| formula | symmetry | system | experimental value | functional | remark | result |
|---|---|---|---|---|---|---|
| Nb₃CN₂ | Immm | applied [010]–[001] shear of +1.5% | - | r2SCAN+rVV10 | - | electronic density of states near the Fermi level (within about 0.2 eV) 0.344 states/eV per atom |
| chalcopyrite CuFeS₂ | - | - | formation enthalpy = -190.4 kJ/mol (tetragonal, 298 K) | vdW-DF-cx | - | formation energy per atom -0.4 eV per atom |
| trigonal Se | P3121 | - | - | r2SCAN + spin-orbit coupling | The undoped crystal's own electrons and holes change the coefficient by 10 μV/K or more up to 10¹⁸ per cm³ at 900 K, and the second set's often at heavier doping and lower temperature too. Those values hang on the gap, and on giving electrons and holes the same relaxation time. r2SCAN usually makes a gap too narrow. HSE06 gives these bands a gap of 1.54 eV | intrinsic σ/τ at 600 K 0.00051 ×10¹⁸ per Ω m s; intrinsic σ/τ at 900 K 0.026 ×10¹⁸ per Ω m s |
| LaNi₉In₂ (100) surface | P4/mbm | film thickness 4.1 Å | - | r2SCAN+rVV10 | - | calculated band gap E_g 0.0 eV |
| AuSbOS | P2₁ | - | - | r2SCAN | - | energy separation between the two highest valence bands 0.22 eV |
| C₁₀H₁₂CuN₈S₂ | P2₁/c | - | - | r2SCAN+rVV10 | - | formation energy per atom 0.0 eV per atom |
| Hg₂CdSe₃ | Cc | - | - | r2SCAN+rVV10 | - | orbital-resolved DOS at E_F for Hg 5d (eV⁻¹ per Hg atom) 0.001; orbital-resolved DOS at E_F for Cd 4d (eV⁻¹ per Cd atom) 0.00; orbital-resolved DOS at E_F for Se 4p (eV⁻¹ per Se atom) 0.007 |
| Ti₅Pb | Cmmm | - | - | r2SCAN+SOC | - | electronic density of states near the Fermi level (within about 0.2 eV) 1.128 states/eV per atom |